Crystal, Space group, System, Theory, Remark, Result
BN0.14O1.29/single-layer MoSe2, -, -, r2SCAN, a learned potential made the glass; this method failed its lab check, density of the insulating layer 1.561 g/cm³; optical dielectric constant of the insulator 2.032
ZrTiFe2Ir2Ga2, P-4m2, -, MACE-MPA-0 (machine-learned potential), -, Voigt–Reuss–Hill shear modulus 69.19 GPa; Hill Young's modulus EH 183.5 GPa; C11 288.8 GPa; C12 89.27 GPa; C13 156.1 GPa; C33 205.7 GPa
Ba2BO3Br, P321, -, PBEsol, without LO-TO splitting, ω_max(Γ) 1207 cm⁻¹
ordered CaTe0.8S0.2, Immm, -, r2SCAN with spin–orbit coupling, -, valence-band spin splitting Δv 0.00 meV; spin-splitting parameter α of the valence band 0.00 eV Å; spin-orbit-induced spin splitting in the conduction band 0.00 meV; conduction band spin splitting parameter αc 0.00 eV Å
NiHf2N2, I4/mmm, -, r2SCAN, -, ρλ along the worst axis 16.5 ×10⁻¹⁶ Ω m²
In3Pt4Sr2, Cmce, -, r2SCAN, -, Pt–In nearest-neighbor distance 2.72 angstrom; Sr–Pt nearest-neighbor distance 3.05 angstrom
CaCuSF, P4/nmm, "F on S's site, in the growth that favours it most", r2SCAN with HSE06 band edges, further charges may be stable, formation energy at the VBM for charge state +1 1.25 eV; formation energy at the VBM for charge state 0 2.68 eV; formation energy at the VBM for charge state -1 3.95 eV
MoReVNbB4, Amm2, 2:2 superlattice, r2SCAN, -, density 9.599 g/cm³; mean nearest-neighbour distance 2.053 angstrom; unit-cell parameter a 12.26 angstrom; length of lattice vector b 3.152 angstrom; c-axis lattice parameter 8.403 angstrom; average nearest-neighbor distance around Mo (CN = 7) 2.350 angstrom